First-principles data

MgHgZn3Se5 (R3m) by GGA-PBEsol -> minimum optical phonon frequency ω<sub>min</sub> at the Γ point (imaginary modes negative) 23.55 cm^-1, mean κ<sub>lat</sub> (T = 300 K) 2.432 W/mK, 300 K lattice thermal conductivity (LTC) transverse to the c axis 3.255 W/mK, orientation-averaged phonon thermal conductivity at 300 K for isotopically pure material 2.507 W/mK
KPuO(AsO<sub>4</sub>) (C2/c) by r2SCAN shifted to the HSE06 gap -> direct-transition absorption onset at α = 1 × 10⁴ cm⁻¹ 3.15 eV, calculated offset of the absorption onset above the band gap 0.40 eV, direct-transition absorption onset at α = 10 × 10⁴ cm⁻¹ 3.27 eV, direct contribution to the absorption coefficient at 589 nm 0.00 per μm, ideal solar cell efficiency for a 0.5 μm thick absorber with direct absorption only 3.0 %